At the SCAN level, ZnTaO3 [#221] shows a unit cell volume (Z = 1) of 61.66 Å³ and a volume per atom of 12.33 Å³.
At the PET-OMat-S (machine-learned potential) level, ScPt6Al [P4/mmm] shows a unit cell volume of 124.3 Å³ and a number of formula units Z of 1.
At the DFT-LDA level, NiGe [Pmmn] shows a unit cell volume (4 atoms) of 49.36 Å³ and a volume per atom of 12.34 Å³.
At the r2SCAN meta-GGA level, TbAl3 [#166] shows a cell volume V (hexagonal axes) of 698.8 Å³, a number of formula units Z of 9 and a volume per atom of 19.41 Å³.
At the revPBE+D3(BJ) level, Sn2S3Se [Pmc21] shows a unit cell volume of 270.9 Å³, a number of formula units Z of 2 and a volume per atom of 22.58 Å³.
At the r2SCAN+D4 level, Bi2Ge4Te5Se2 [#8] shows a unit cell volume (26 atoms) of 760.0 Å³ and a volume per atom of 29.23 Å³.
According to DFT-LDA, ScRhPd2 [P4/mmm] has a unit cell volume (Z = 1) of 58.64 Å³.
At the r2SCAN-L level, LaSe2 [#129] (remark: doubtful: the cell isn't fully relaxed) shows a volume of the conventional unit cell (6 atoms) of 155.0 Å³ and a volume per atom of 25.83 Å³.
At the r2SCAN meta-GGA level, Fe3NS2 [#119] shows a cell volume of 185.5 Å³ and a number of atoms in the cell of 12.
According to PET-OMat-S (machine-learned potential), CoCu [P-6m2] has a unit cell volume of 22.69 Å³ and a number of atoms in the cell of 2.
According to MACE-MPA-0 (machine-learned potential), HoGa2 [#227] has a unit cell volume (24 atoms) of 468.1 Å³.
According to Stillinger-Weber (force field), ordered CdSe0.25S0.75 [#215] has a cell volume V of 204.2 Å³, a number of atoms in the cell of 8 and a volume per atom of 25.53 Å³.
At the LAK level, Sn6B3O9Br2Cl [#146] shows a cell volume V (hexagonal axes, 63 atoms) of 1256 Å³ and a volume per atom of 19.94 Å³.
At the DFT-LDA level, ordered Hg0.5Zn0.5S [#156] shows a unit cell volume (4 atoms) of 86.13 Å³ and a volume per atom of 21.53 Å³.
According to DFT (PBEsol), NiOsSb6 [#12] has a unit-cell volume of 775.4 Å³ and a number of atoms in the cell of 32.
At the EAM (force field) level, Ti2PtCuAl2 [P-6m2] shows a conventional cell volume of 95.75 Å³, a number of formula units Z of 1 and a volume per atom of 15.96 Å³.